Computed values

| compound | symmetry | system | functional | (0/+1) donor level above the valence band [eV] | (0/+1) donor level below the conduction band [eV] | (-3/-2) triple acceptor level above the valence band [eV] | (-3/-2) triple acceptor level below the conduction band [eV] |
|---|---|---|---|---|---|---|---|
| rhombohedral ordered In1.5Ga0.5O3 | R-3 | In monovacancy | r²SCAN with HSE06 band edges | 1.36 | 1.64 | 2.09 | 0.91 |